[DFT (r2SCAN)] Y2Pt3GaSi4 (P-4m2) (remark: metallic, and in good metals electrons carry most of the heat): longitudinal sound velocity v_L = 4.71 km s⁻¹, transverse elastic wave velocity v_t = 2.09 km s⁻¹, Debye-averaged speed of sound = 2.36 km s⁻¹, T_Debye = 272 K, glass limit of κ_lat = 0.74 W/mK
[DFT (r2SCAN)] Zr2Ru5Si3 (No. 36) (remark: metallic, and in good metals electrons carry most of the heat): longitudinal sound velocity v_L = 6.21 km s⁻¹, transverse elastic wave velocity v_t = 3.06 km s⁻¹, Debye-averaged speed of sound = 3.43 km s⁻¹, T_Debye = 416 K, glass limit of κ_lat = 1.1 W/mK